{"compound": "Al₄CoMn₃", "space_group": "P4/mmm, No. 123", "method": "r²SCAN", "slope of ln(magnetic moment) vs. ln(volume)": 1.49, "modulus of hydrostatic compression [GPa]": 99.2}
{"compound": "Zn5SSe4", "space_group": "R3m", "method": "r2SCAN+D3(BJ)-ATM+SOC", "volume [Å^3/atom]": 21.8}
{"compound": "Al2AsP", "space_group": "P-4m2", "method": "r2SCAN+rVV10", "ρ [g/cm3]": 3.08, "decomposition energy (negative if stable) [meV per atom]": 6, "cohesive energy of the solid [eV per atom]": 4.19}
{"compound": "C₆H₈BKN₄", "space_group": "Cmc2₁, No. 36", "method": "r2SCAN+rVV10", "mean K Bader volume [Å^3]": 19.6, "mean B Bader volume [Å^3]": 2.4, "mean C Bader volume [Å^3]": 11.6, "mean N Bader volume [Å^3]": 12.9, "mean H Bader volume [Å^3]": 7.7}
{"compound": "GaFe₃N", "space_group": "R-3m, No. 166", "method": "r²SCAN", "volume [Å^3/atom]": 11.1}
{"compound": "lanthanum silver oxysulfide", "space_group": "P4bm, No. 100", "method": "r²SCAN", "Pugh's ductility index (B/G)": 2.91, "P-wave velocity VP [km s⁻¹]": 4.14, "shear sound velocity [km s⁻¹]": 2.01, "mean acoustic wave velocity [km s⁻¹]": 2.26, "Debye temperature [K]": 252, "minimum lattice thermal conductivity κ_min [W/(m K)]": 0.64}
{"compound": "InNiCa", "space_group": "C2/m, No. 12", "method": "r²SCAN", "remark": "metallic, and in good metals electrons carry most of the heat", "Pugh's ductility index (B/G)": 1.96, "P-wave velocity VP [km s⁻¹]": 4.03, "shear sound velocity [km s⁻¹]": 2.22, "mean acoustic wave velocity [km s⁻¹]": 2.47, "Debye temperature [K]": 263, "minimum lattice thermal conductivity κ_min [W/(m K)]": 0.60}
{"compound": "NiCaBaF₆", "space_group": "P-31c, No. 163", "method": "r2SCAN+U", "energy separation to the next valence band of the same spin [eV]": 0.00, "absolute energy difference between the majority- and minority-spin VBMs [eV]": 0.12}
{"compound": "La5CuPb3", "space_group": "P63/mcm", "method": "r²SCAN", "Vzz at the Cu nucleus [×10²¹ V/m²]": -1.96, "EFG asymmetry parameter η at the Cu site": 0.00, "size of the Cu NMR quadrupolar coupling CQ [MHz]": 10.4, "highest Cu NQR frequency [MHz]": 5.20, "Vzz at the Pb nucleus [×10²¹ V/m²]": 19.9, "EFG asymmetry parameter η at the Pb site": 0.54}
{"compound": "orthorhombic scandium tungstate", "system": "(1 0 0) facet, terminated by O over O and WO, from the bulk band edges", "method": "r²SCAN", "valence band maximum below the vacuum level [eV]": 8.67}
{"compound": "I-42m Cu2CdSiTe4(001) on R-3m NaRhO2(10-14)", "method": "r2SCAN+rVV10", "work of separation [J m-2]": 0.827, "minimum atom–atom distance between film and substrate [Å]": 1.95, "interfacial dipole energy [eV]": 0.675}
{"compound": "ZnCrSc₂C", "space_group": "P4/mmm, No. 123", "method": "r²SCAN", "μ0M [T]": 0.33, "spin polarization at the Fermi level [%]": -9}
{"compound": "Mn₂YLaSi₄", "space_group": "Pm, No. 6", "method": "r²SCAN", "occupation n_3d per Mn atom": 5.8, "normalized first moment of the occupied Mn 3d projected density of states about EF [eV]": -2.52, "occupation n_3p per Si atom": 3.0, "normalized first moment of the occupied Si 3p projected density of states about EF [eV]": -3.58}
{"compound": "NpBr2Cl3", "space_group": "Imm2", "method": "r2SCAN+rVV10", "net magnetization [μB/atom]": 0.00}
{"compound": "Cs2HgCl", "space_group": "Cmcm", "method": "PET-OMat-S (machine-learned potential)", "lowest zone-center optical phonon frequency (negative if imaginary) [cm-1]": 10.96}
{"compound": "MoCu₃La₄O₁₂", "space_group": "P2₁/m, No. 11", "method": "HSE06", "max abs(m) in Cu atomic spheres [Bohr magnetons]": 0.68, "max abs(m) in O atomic spheres [Bohr magnetons]": 0.13}
{"compound": "VCaBaF₆", "space_group": "P-31c, No. 163", "method": "HSE06", "computed Eg [eV]": 3.26}
{"compound": "AgYBaSe₃", "space_group": "P2₁/m, No. 11", "method": "r2SCAN+rVV10", "normalized first moment of the occupied Se 4p projected density of states about the VBM [eV]": -2.27}
{"compound": "kesterite SnBeCu₂Se₄", "system": "Al_Be", "method": "HSE06", "(+1/0) thermodynamic transition level above the valence band edge [eV]": 1.19, "(+1/0) thermodynamic transition level below the conduction band edge [eV]": 0.01}
{"compound": "calcium indium oxide", "space_group": "Cmcm, No. 63", "system": "(100)-plane biaxial strain: +0.5%", "method": "GGA-PBEsol", "remark": "without LO-TO splitting", "maximum zone-center phonon frequency (no LO-TO splitting) [cm-1]": 602}
{"compound": "Ge17P6Te3", "space_group": "R-3c", "method": "r2SCAN+rVV10", "formation energy [eV per atom]": 0.05}
{"compound": "AgPt₃", "space_group": "Cmmm, No. 65", "method": "r²SCAN", "⟨ε2^inter⟩ (800–2500 nm)": 45}
{"compound": "AlPrSi₂", "space_group": "P-3m1, No. 164", "method": "r²SCAN", "optical absorption per unit volume of a small spherical particle in water between 400 and 700 nm [μm²/μm³]": 13, "optical absorption per unit volume of a small spherical particle in water between 700 and 1350 nm [μm²/μm³]": 5.9}
{"compound": "ZrCu₃Se₄", "space_group": "P-43m, No. 215", "method": "r²SCAN", "mean Cu Bader volume [Å^3]": 15.6, "mean Zr Bader volume [Å^3]": 13.7, "mean Se Bader volume [Å^3]": 31.3}
{"compound": "Ni₃Y₂Si₅", "space_group": "Ibam, No. 72", "system": "(1 3 0) facet, ISPIN = 1", "method": "r²SCAN", "surface energy per unit area [J m-2]": 1.61}
{"compound": "La₅Sb₃Br", "space_group": "P6₃/mcm, No. 193", "method": "r2SCAN+rVV10", "ε2 at 0.5 eV excluding the intraband (Drude) term": 54, "ε2 at 0.75 eV excluding the intraband (Drude) term": 32, "ε2 at 1 eV excluding the intraband (Drude) term": 21, "ε2 at 1.25 eV excluding the intraband (Drude) term": 12, "ε2 at 1.5 eV excluding the intraband (Drude) term": 8.3, "ε2 at 2 eV excluding the intraband (Drude) term": 5.6}
{"compound": "SnZnTb", "space_group": "P6₃/mmc, No. 194", "method": "r²SCAN", "Eliashberg coupling constant λ": 0.13, "partial λ of the lowest three phonon branches relative to λ_tot [%]": 10, "superconducting critical temperature Tc in the absence of 4f moments [K]": 0.00, "anisotropic superconducting Tc neglecting 4f magnetic moments [K]": 0.00, "renormalized Sommerfeld coefficient γ0(1 + λep) [mJ/(K² mol of formula units)]": 1.2, "density of states at the Fermi level for both spins [per eV per atom]": 0.15}
{"compound": "InP–Al₀.₉₃₇₅Ga₀.₀₆₂₅P₀.₅Sb₀.₅ heterointerface, pseudomorphic on InP(001)", "method": "HSE06 with spin–orbit coupling", "VBO (InP − Al₀.₉₃₇₅Ga₀.₀₆₂₅P₀.₅Sb₀.₅) [eV]": -0.356, "computed bandgap of InP [eV]": 1.384, "computed bandgap of Al₀.₉₃₇₅Ga₀.₀₆₂₅P₀.₅Sb₀.₅ [eV]": 1.392}
{"compound": "IrPt3Zn4", "space_group": "P4/mmm", "method": "r²SCAN", "hyperbolic spectral bandwidth Δ(ħω) [eV]": 0.00, "⟨ε2^inter⟩ (800–2500 nm)": 27}
{"compound": "AgLuSrSe₃", "space_group": "Cmcm, No. 63", "method": "HSE06", "computed Eg [eV]": 2.17}
{"compound": "SnZr₈", "space_group": "I4/mmm, No. 139", "method": "r²SCAN", "CIE L*": 80, "redness (a*)": 0.00, "b* (CIELAB color)": 2, "metric chroma C*ab": 2}
{"compound": "AlSbSeCl₄", "space_group": "I-4, No. 82", "method": "r2SCAN+rVV10", "E_above_hull [meV per atom]": 7, "cohesive energy of the solid [eV per atom]": 3.41, "ρ [g/cm3]": 3.18, "DFT+SOC formation energy [eV per atom]": -1.332}